Simulation summary

With r2SCAN meta-GGA, we obtain for calcium iron gold phosphide (CaFeAuP) (space group P4/nmm, #129) a highest spin moment in any atom-centred sphere of 2.44 μ_B.